Simulation summary

Task: estimate the r²SCAN+U result for Y₁₈MnMo₅O₃₆ (P-1, #2) (remark: the magnetic order is undecided).
Answer: total magnetic moment 7.00 μB per formula unit

Task: estimate the HSE06 hybrid DFT result for Li₇O₂N (R3m, #160).
Answer: magnetic moment per formula unit 0.00 μB

Q: What does r²SCAN+D4 give for Mo2N (I41/amd)?
A: The total magnetic moment is 0.00 μB/formula unit.

Task: estimate the BEEF-vdW result for Cs2MoOF5 (I4mm) (remark: another spin order may be lower).
Answer: net magnetic moment per formula unit 1.00 μB

Task: estimate the r2SCAN meta-GGA result for NpSi (Cmcm, #63).
Answer: net moment per formula unit 0.00 μB

Task: estimate the AM05 result for NiCN2 (P-6m2).
Answer: total magnetic moment 0.00 μB/formula unit

Task: estimate the DFT (PBEsol) result for Sr₂CoZnO₂S₂ (P3m1, #156) (remark: other calculations of this phase find no net moment).
Answer: magnetic moment 3.00 μB/formula unit

Q: What does r²SCAN+rVV10 give for BeSb2 (C2/c)?
A: The net magnetic moment is 0.00 μB/formula unit.

Task: estimate the r2SCAN meta-GGA result for Lu₃Si₄ (Immm, #71).
Answer: net magnetic moment 0.00 μB per formula unit

Task: estimate the r2SCAN meta-GGA result for FrAm(SO₄)₂ (P-1, #2).
Answer: net magnetic moment 6.0 μB per formula unit

Q: What does r2SCAN meta-GGA give for Ti₃In (P2₁/m, #11)?
A: The total spin moment per formula unit is 0.00 μB.

Q: What does r2SCAN meta-GGA give for MnNiZnGa (F-43m)?
A: The net magnetic moment is 4.0 μB/formula unit.